1. Rb2LiTiCl6 (P-3m1, no. 164): HSE unit cell volume 270.0 Å³, number of atoms in the cell 10
2. CdSnGeSbP (P1, no. 1): HSE conventional cell volume (5 atoms) 130.9 Å³, volume per atom 26.18 Å³
3. WZrSi2 (Pmc2_1, no. 26): r²SCAN unit cell volume 125.4 Å³, number of atoms in the cell 8
4. AgAlSe2 (P-4m2, no. 115): PET-OMAD-S (machine-learned potential) volume of the unit cell 96.31 Å³, number of atoms in the cell 4
5. Pt3Sb2 (Ibam, no. 72): r²SCAN+D3(BJ) unit-cell volume (20 atoms) 379.5 Å³
6. CdSi2S5 (C2, no. 5): HSEsol volume of the unit cell 348.8 Å³, number of atoms in the cell 16, volume per atom 21.80 Å³
7. Ba2Cu3O5 (Immm): GGA-PBEsol unit cell volume (Z = 2) 269.7 Å³
8. CsLi2VO4 (I-42m, no. 121): MS2 volume of the unit cell (16 atoms) 233.7 Å³
9. PbSc2HfO6 (R3): r²SCAN+rVV10 unit cell volume (hexagonal axes, 30 atoms) 386.9 Å³, volume per atom 12.90 Å³
10. Al4P3As (R3m, no. 160): PET-OMAD-S (machine-learned potential) volume of the conventional unit cell (hexagonal axes) 505.0 Å³, number of formula units Z 3
11. LaZnPO (R-3m): HSE03 unit-cell volume (hexagonal axes, 24 atoms) 445.0 Å³
12. ordered Ga0.4Sc0.6N (C2/m, no. 12): HSE cell volume 213.2 Å³, number of atoms in the cell 20
13. ReIr5 (Cmmm, no. 65): PET-OMAD-S (machine-learned potential) unit cell volume (Z = 2) 169.3 Å³
14. Y2ZrN3 (P-3m1, no. 164): r²SCAN volume of the conventional unit cell (Z = 1) 81.66 Å³, volume per atom 13.61 Å³
15. HfZrTiPd4As4 (Pm): r²SCAN unit cell volume (11 atoms) 194.8 Å³, volume per atom 17.71 Å³
16. Fe3Co2Ni7 (C2, no. 5): MEAM (force field) unit-cell volume 270.0 Å³, number of atoms in the cell 24